Simulation summary

Al0.5Ga0.5P/GaP heterostructure, pseudomorphic on GaP(001) / HSE06 + spin-orbit coupling / conduction band offset ΔE_c (positive if lower in Al0.5Ga0.5P): 0.299 eV / valence band offset ΔE_v (positive if lower in GaP): -0.294 eV / computed bandgap of Al0.5Ga0.5P: 2.213 eV / computed bandgap of GaP: 2.218 eV
Ca2GaMoO6 (space group P21/c), (001) surface, ending in half a plane of Ca2O2 over 2 O, from the bulk band edges / r2SCAN+U / conduction band minimum below the vacuum level: 1.74 eV
NaRaH3 (space group Pm-3m) / r2SCAN / average net Bader charge per Na atom: 0.80 e / average net Bader charge per Ra atom: 1.46 e / average net Bader charge per H atom: -0.76 e
BiOBr, sheet / r2SCAN / ⟨d_NN⟩: 2.617 Å / thickness between the outermost atoms: 5.707 Å / lattice parameter along the a axis: 3.918 Å / mean Br-site bond distance (CN = 8): 3.329 Å
Ti3VFe8 (space group R3m) / r2SCAN / G: 83.6 GPa / elastic modulus (E): 210 GPa / Poisson's ratio ν: 0.26 / ρ: 6.77 g/cm3 / bulk modulus: 143 GPa / elastic anisotropy index Aᵁ: 0.54
Hf3Co2Zn (space group P4/mmm) / r2SCAN / unsigned quadrupole coupling constant (QCC) of Zn: 2.52 MHz / position of the highest-frequency peak in the zinc NQR spectrum: 0.755 MHz
Ti(TeO3)2 (space group P2_1/c) / HSE06 / computed band gap E_g: 4.04 eV
Cs2KNpO5 (space group Immm) / r2SCAN / c-axis hole effective mass: 2.3 m_0 / a-axis hole effective mass: 3.4 m_0 / hole eff. mass (b direction): 4.1 m_0
TiRh2Au (space group P4/mmm) / r2SCAN / d ln μ/d ln V of the magnetic moment μ: 8.57 / bulk modulus: 223 GPa
BaBiSeS (space group R3m) / TPSS (remark: doubtful: it includes the strain energy of another functional's geometry) / ΔE_f: -1.10 eV/atom
CoPt4 (space group R-3m) / r2SCAN / stiffness matrix element C11: 431 GPa / stiffness matrix element C12: 190 GPa / stiffness matrix element C13: 172 GPa / stiffness matrix element C33: 362 GPa / stiffness matrix element C44: 42.2 GPa / stiffness matrix element C14: -13.7 GPa
C13H18BrNO2 (space group P-1) / r2SCAN+rVV10 / N 2p electron count per atom (filled states): 3.9 / centre of gravity of the occupied N 2p states with respect to the top of the valence band: -6.68 eV / Br 4p electron count per atom (filled states): 5.0 / centre of gravity of the occupied Br 4p states with respect to the top of the valence band: -2.23 eV